zinc-blende HfC [F-43m]
functional: vdW-DF-cx
unit cell volume: 125.6 Å³
number of formula units Z: 4
volume per atom: 15.70 Å³

tetragonal ordered Cd$_{0.25}$Mg$_{0.5}$Zn$_{0.25}$Se [P-42m]
functional: GGA-PBE
unit cell volume (8 atoms): 213.8 Å³
volume per atom: 26.73 Å³

monoclinic Fe$_{18}$O$_{27}$·2H$_{2}$O [C2]
functional: r2SCAN+U+rVV10
unit cell volume (Z = 2): 1016 Å³

orthorhombic Ga$_{4}$InAlAg$_{2}$La$_{2}$ [Pmm2]
functional: WC
unit cell volume: 210.4 Å³
number of formula units Z: 1

trigonal SnMg$_{2}$PBr$_{3}$ [P-3m1]
functional: r2SCAN+rVV10
unit cell volume: 364.7 Å³
number of atoms in the cell: 14
volume per atom: 26.05 Å³

cubic InF$_{3}$ [Pm-3m]
functional: CHGNet 0.3.0+D3(BJ) (machine-learned potential)
unit cell volume (Z = 1): 72.52 Å³

orthorhombic Pb$_{3}$O$_{4}$ [Pbam]
functional: optB88-vdW
unit cell volume (Z = 2): 246.8 Å³
volume per atom: 17.63 Å³

tetragonal ordered PbZr$_{0.5}$Ti$_{0.5}$O$_{3}$ [P4mm]
functional: GGA-PBE
unit cell volume (10 atoms): 142.7 Å³

rhombohedral Zr$_{4}$Y$_{3}$LaO$_{14}$ [R-3m]
functional: SevenNet-0 (machine-learned potential)
unit cell volume (hexagonal axes): 913.2 Å³
number of atoms in the cell: 66

tetragonal ordered Sc$_{0.25}$In$_{0.25}$Al$_{0.5}$N [P4/mmm]
functional: r²SCAN
unit cell volume: 82.98 Å³
number of atoms in the cell: 8

Ru [Fm-3m]
functional: LDA
unit cell volume: 52.57 Å³
number of atoms in the cell: 4

AuAsSe [P21/m]
functional: GGA-PBEsol
unit cell volume: 119.9 Å³
number of formula units Z: 2

hexagonal Hg$_{6}$TiMg [P-6m2]
functional: PET-OMat-S (machine-learned potential)
unit cell volume: 175.0 Å³
number of formula units Z: 1

cubic BiHf$_{3}$ [Pm-3n]
functional: GGA-PBEsol
unit cell volume (Z = 2): 173.8 Å³

monoclinic YGdMg$_{10}$ [C2/m]
functional: MACE-MPA-0 (machine-learned potential)
unit cell volume (Z = 2): 594.4 Å³

Mg2AgGe [F-43m]
functional: rSCAN
unit cell volume (Z = 4): 305.1 Å³

BaHgPb [P63/mmc]
functional: SevenNet-0 (machine-learned potential)
unit cell volume: 217.1 Å³
number of atoms in the cell: 6

trigonal VMnRbCl$_{6}$ [P312]
functional: GGA-PBEsol
unit cell volume: 251.5 Å³
number of atoms in the cell: 9

B2 CdAg
functional: PBEsol+D3(BJ)
unit cell volume: 34.24 Å³
number of atoms in the cell: 2

trigonal Mg$_{5}$SrSb$_{4}$ [P-3m1]
functional: r2SCAN+rVV10
unit cell volume: 279.5 Å³
number of formula units Z: 1

Sr2YFeO6 [Fm-3m]
functional: LAK
remark: not the ground state
unit cell volume (40 atoms): 533.7 Å³

tetragonal TaTl$_{2}$SCl$_{5}$ [I4mm]
functional: BLYP
unit cell volume (Z = 2): 570.3 Å³
volume per atom: 31.68 Å³

Ag1 Al5 Mo1 Nb1 [Pmm2]
functional: r²SCAN
unit cell volume: 125.1 Å³
number of atoms in the cell: 8

Ga2Al2PSb3 [Pmm2]
functional: r²SCAN
unit cell volume: 213.9 Å³
number of formula units Z: 1

hexagonal Ni$_{2}$NdSbO$_{6}$ [P6$_{3}$/m]
functional: r2SCAN+U+rVV10
unit cell volume: 693.6 Å³
number of formula units Z: 6
volume per atom: 11.56 Å³

trigonal ZrHf$_{2}$Se$_{2}$Te$_{4}$ [P3m1]
functional: rVV10
unit cell volume: 266.2 Å³
number of atoms in the cell: 9

orthorhombic SnNi$_{5}$ [Cmmm]
functional: GGA-PBEsol
unit cell volume (Z = 2): 140.7 Å³

SrS [P63/mmc]
functional: r²SCAN
unit cell volume: 110.7 Å³
number of atoms in the cell: 4

LiRu6P4 [P-6m2]
functional: r²SCAN
unit cell volume: 148.2 Å³
number of atoms in the cell: 11
volume per atom: 13.48 Å³

orthorhombic Sc$_{2}$BaTe$_{4}$ [Pnma]
functional: r2SCAN+rVV10
unit cell volume (28 atoms): 891.8 Å³

AlB3N4 [P-43m]
functional: GGA-PBEsol
unit cell volume: 55.73 Å³
number of atoms in the cell: 8

Pt2Ni2AgIrAl6 [I4mm]
functional: HISS+SOC
unit cell volume: 323.2 Å³
number of formula units Z: 2